{"formula": "Sc2TeS2(100)", "sg": "Fdd2", "xc": "DFT (r2SCAN)", "surface ionization potential [eV]": 5.4}
{"formula": "Cd2ZnSe2S(110)", "sg": "Cmc21", "case": "outermost layer ZnS, subsurface CdSe, from the bulk band edges", "xc": "hybrid DFT (HSE06)", "surface ionization potential [eV]": 6.4}
{"formula": "β-BaZrF6(110)", "case": "12.6 Å film", "xc": "HSE03", "surface ionization potential [eV]": 9.7}
{"formula": "SrCuSbOSe2(100)", "sg": "P21/m", "case": "outermost layer Se, subsurface Sb, from the bulk band edges", "xc": "DFT (r2SCAN)", "surface ionization potential [eV]": 5.2}
{"formula": "Ba2Zn3As2O2(101)", "sg": "I4/mmm", "case": "outermost layer ZnO, subsurface As, from the bulk band edges", "xc": "hybrid DFT (HSE06)", "surface ionization potential [eV]": 4.5}
{"formula": "Li4P2O8·4H2O(100)", "sg": "P21/c", "case": "outermost layer H, subsurface LiO, from the bulk band edges", "xc": "DFT (r2SCAN)", "surface ionization potential [eV]": 6.0}
{"formula": "BPSe4", "sg": "I-4", "case": "(100) surface, 5.6 Å film", "xc": "r2SCAN+rVV10", "surface ionization potential [eV]": 5.9}
{"formula": "ZrNF(011)", "sg": "P21/c", "case": "outermost layer F, subsurface ZrN2, from the bulk band edges", "xc": "DFT (r2SCAN)", "surface ionization potential [eV]": 5.2}